## orthorhombic PbBiO₂I (Cmcm)
HSE results
average volume per atom: 22.8 Å³ per atom